Within r2SCAN with HSE06 band edges, a Fe-on-Ta substitution in Sr3Ta6Si4O26 (No. 189) (remark: further charges may be stable) is found to have a (-2/-3) charge transition level above the VBM of 4.23 eV.
A Be-site vacancy in Be2PN3 (No. 36) was studied in r2SCAN with HSE06 band edges, where its (-1/-2) charge transition level above the VBM equals 2.56 eV and its (-1/-2) charge transition level below the CBM equals 3.77 eV.
Ru on Zr's site in ZrO2 (P42/nmc) was studied in DD-RSH-CAM (remark: further charges may be stable), where its (+4/+1) charge transition level above the VBM equals 1.56 eV, its (+4/+1) charge transition level below the CBM equals 5.10 eV, its (+1/0) charge transition level above the VBM equals 3.00 eV, its (+1/0) charge transition level below the CBM equals 3.66 eV, its (0/-1) charge transition level above the VBM equals 3.10 eV and its (0/-1) charge transition level below the CBM equals 3.56 eV.
Within r2SCAN with HSE06 band edges, a W-site vacancy in Li4WO5 (No. 2) is found to have a (+1/0) charge transition level above the VBM of 1.72 eV, a (+1/0) charge transition level below the CBM of 3.33 eV, a (0/-1) charge transition level above the VBM of 2.28 eV and a (0/-1) charge transition level below the CBM of 2.78 eV.
Mg on Al's site in InAlN2 (Pna21) was studied in r2SCAN with HSE06 band edges (remark: further charges may be stable), where its (0/-1) charge transition level above the VBM equals 0.71 eV and its (0/-1) charge transition level below the CBM equals 2.06 eV.
A Be-site vacancy in Be2SnSiAs4 (No. 82) (site 2c at 0 0.5 0.25) was studied in r2SCAN with HSE06 band edges (remark: further charges may be stable), where its (+2/0) charge transition level above the VBM equals 0.05 eV, its (+2/0) charge transition level below the CBM equals 1.27 eV, its (0/-2) charge transition level above the VBM equals 0.38 eV and its (0/-2) charge transition level below the CBM equals 0.93 eV.
A N interstitial defect in amorphous LaSiO (atomic ratio La:Si:O = 18.2:18.2:63.6) (mean over sites) was studied in r²SCAN (remark: the same calculation in HSE06 failed its lab check; a learned potential made the glass), where its (-1/-3) charge transition level above the VBM equals 2.39 eV and its (0/-3) charge transition level above the VBM equals 2.34 eV.
Within HSE, Te on Bi's site in BiSbTe3 (P2/m) is found to have a (+1/-1) charge transition level above the VBM of 0.36 eV and a (+1/-1) charge transition level below the CBM of 0.28 eV.
A Zn-site vacancy in HgZnSe2 (No. 122) was studied in HSE, where its (+2/0) charge transition level above the VBM equals 0.28 eV, its (+2/0) charge transition level below the CBM equals 0.72 eV, its (0/-2) charge transition level above the VBM equals 0.56 eV and its (0/-2) charge transition level below the CBM equals 0.44 eV.
A Se-site vacancy in BaSrZn2O2Se2 (No. 156) (site 1a at 0 0 0.7) was studied in DD-RSH-CAM (remark: further charges may be stable), where its (+2/0) charge transition level above the VBM equals 2.47 eV, its (+2/0) charge transition level below the CBM equals 1.54 eV, its (0/-1) charge transition level above the VBM equals 3.67 eV and its (0/-1) charge transition level below the CBM equals 0.35 eV.
Within HSE, a H interstitial defect complexed with a H interstitial defect in baddeleyite-type hafnia is found to have a (+2/0) charge transition level above the VBM of 3.46 eV, a (+2/0) charge transition level below the CBM of 2.23 eV, a (0/-2) charge transition level above the VBM of 4.62 eV and a (0/-2) charge transition level below the CBM of 1.07 eV.
A Cu-on-Zn substitution in zinc dibromide (ZnBr2) (No. 142) was studied in r2SCAN+rVV10 with HSE06 band edges, where its (+1/0) charge transition level above the VBM equals 0.36 eV, its (+1/0) charge transition level below the CBM equals 4.16 eV, its (0/-1) charge transition level above the VBM equals 2.06 eV and its (0/-1) charge transition level below the CBM equals 2.45 eV.
An O-site vacancy in lithium niobite (LiNbO2) (No. 194) was studied in DD-RSH-CAM, where its (0/-1) charge transition level above the VBM equals 1.81 eV, its (0/-1) charge transition level below the CBM equals 0.77 eV and its (-1/-2) charge transition level above the VBM equals 2.38 eV.
Within HSE, a Sb self-interstitial in Li3SmSb2 (No. 164) (remark: further charges may be stable; 4f levels left out) is found to have a (0/-1) charge transition level above the VBM of 0.00 eV and a (0/-1) charge transition level below the CBM of 0.07 eV.
Within r2SCAN+rVV10 with HSE06 band edges, a Sn self-interstitial in Sn2TeSe6 (No. 12) is found to have a (+2/+1) charge transition level above the VBM of 0.57 eV, a (+2/+1) charge transition level below the CBM of 0.03 eV, a (+1/0) charge transition level above the VBM of 0.58 eV and a (+1/0) charge transition level below the CBM of 0.01 eV.
Within r²SCAN, an Al-on-Si substitution complexed with a F interstitial defect in 4H-silicon carbide (remark: at or just beyond a band edge in HSE06) is found to have a (+1/0) charge transition level above the VBM of -0.21 eV.
A S-on-O substitution in terbium orthophosphate (TbPO4) (No. 141) was studied in HSE (remark: 4f levels left out), where its (+2/0) charge transition level above the VBM equals 1.61 eV, its (+2/0) charge transition level below the CBM equals 6.27 eV, its (0/-2) charge transition level above the VBM equals 6.26 eV and its (0/-2) charge transition level below the CBM equals 1.62 eV.
A Te-on-Cd antisite defect in MgCd3Te4 (No. 38) (site 2a at 0 0 0.5) was studied in HSE, where its (-1/-2) charge transition level above the VBM equals 1.58 eV and its (-1/-2) charge transition level below the CBM equals 0.34 eV.
Within r²SCAN, a Si-on-B substitution complexed with a Si-on-B substitution in boron nitride (BN) (No. 216) is found to have a (+2/+1) charge transition level above the VBM of 3.38 eV and a (+1/0) charge transition level above the VBM of 3.81 eV.
Within HSE, a Sn-on-In substitution in CuZn3InS5 (No. 1) (site 1a at 1.0 0.6 0.2) (remark: further charges may be stable) is found to have a (+1/-1) charge transition level above the VBM of 1.58 eV and a (+1/-1) charge transition level below the CBM of 0.60 eV.
N on O's site in Sr2CaMoO6 (P21/c) (site 4e at 0.36 0.23 0.05) was studied in r2SCAN with HSE06 band edges (remark: further charges may be stable), where its (+3/+2) charge transition level above the VBM equals 1.02 eV, its (+3/+2) charge transition level below the CBM equals 2.76 eV, its (+2/-1) charge transition level above the VBM equals 2.02 eV and its (+2/-1) charge transition level below the CBM equals 1.77 eV.
Li vacancy in Li3AlF6 (Pna21) (site 4a at 0.13 0.65 0.49) was studied in HSE (remark: further charges may be stable), where its (0/-1) charge transition level above the VBM equals 0.93 eV and its (0/-1) charge transition level below the CBM equals 9.77 eV.
Se vacancy in Zn4Se3S (P-43m) was studied in HSE (remark: further charges may be stable), where its (+2/0) charge transition level above the VBM equals 1.47 eV, its (+2/0) charge transition level below the CBM equals 1.12 eV, its (0/-2) charge transition level above the VBM equals 2.44 eV and its (0/-2) charge transition level below the CBM equals 0.15 eV.
A Zr self-interstitial in ZrSi2O6 (No. 15) was studied in HSE, where its (+4/+3) charge transition level above the VBM equals 2.74 eV, its (+4/+3) charge transition level below the CBM equals 4.04 eV, its (+3/+2) charge transition level above the VBM equals 3.90 eV, its (+3/+2) charge transition level below the CBM equals 2.88 eV, its (+2/+1) charge transition level above the VBM equals 4.81 eV and its (+2/+1) charge transition level below the CBM equals 1.98 eV.
An As-on-Ge substitution in Rb3AuGe4 (No. 59) (site 4f at 0.55 0.25 0.56) was studied in HSE (remark: further charges may be stable), where its (+1/0) charge transition level above the VBM equals 1.25 eV and its (+1/0) charge transition level below the CBM equals 0.06 eV.
Within HSE, interstitial O in RbLaW2O8 (C2/m) is found to have a (+2/+1) charge transition level above the VBM of 0.52 eV, a (+2/+1) charge transition level below the CBM of 4.67 eV, a (+1/0) charge transition level above the VBM of 1.30 eV, a (+1/0) charge transition level below the CBM of 3.90 eV, a (0/-2) charge transition level above the VBM of 3.07 eV and a (0/-2) charge transition level below the CBM of 2.13 eV.
A Na-site vacancy in Na2HfSi2O7 (No. 2) (site 2i at 0.24 0.39 0.11) was studied in DD-RSH-CAM (remark: further charges may be stable), where its (0/-1) charge transition level above the VBM equals 2.33 eV and its (0/-1) charge transition level below the CBM equals 6.46 eV.
Within r2SCAN+rVV10 with HSE06 band edges, a Si-on-Sb antisite defect in chalcopyrite CdSiSb2 is found to have a (0/-1) charge transition level above the VBM of 0.01 eV and a (0/-1) charge transition level below the CBM of 0.93 eV.
A F-on-Te substitution in SrCaTeSe (No. 160) was studied in r2SCAN+rVV10 with HSE06 band edges, where its (+1/0) charge transition level above the VBM equals 2.16 eV and its (+1/0) charge transition level below the CBM equals 0.25 eV.
A F-on-Te substitution in Ag2HgSnTe3S (No. 8) (site 2a at 0.64 0 0.19) was studied in DD-RSH-CAM, where its (+1/0) charge transition level above the VBM equals 0.64 eV and its (+1/0) charge transition level below the CBM equals 0.00 eV.
An O-on-As substitution in BaCaMgAsP (No. 36) was studied in DD-RSH-CAM (remark: further charges may be stable), where its (+1/0) charge transition level above the VBM equals 1.45 eV and its (+1/0) charge transition level below the CBM equals 0.02 eV.
A Zn-on-Ti antisite defect in double perovskite lanthanum zinc titanate was studied in HSE (remark: further charges may be stable), where its (+1/0) charge transition level above the VBM equals 0.44 eV, its (+1/0) charge transition level below the CBM equals 4.25 eV, its (0/-1) charge transition level above the VBM equals 0.60 eV, its (0/-1) charge transition level below the CBM equals 4.09 eV, its (-1/-2) charge transition level above the VBM equals 0.73 eV and its (-1/-2) charge transition level below the CBM equals 3.95 eV.